Simulation summary

gallium aluminum oxide (GaAlO₃) [R3̄], temperature: 300
functional: Boltzmann equation in the hybrid HSE06
directionally averaged HSE06 κL at 300 K: 15.46 W/(m·K)
smallest principal value of the HSE06 BTE lattice thermal conductivity tensor at 300 K: 14.82 W/(m·K)
κph anisotropy ratio (max/min, 300 K, HSE06-BTE): 1.13
HSE06 mean relative line width of the phonon modes at 300 K from the Peierls-Boltzmann equation: 1.30 %
fractional contribution of the wave-like channel to κph at T = 300 K (BTE, HSE06 force constants): 3.01 %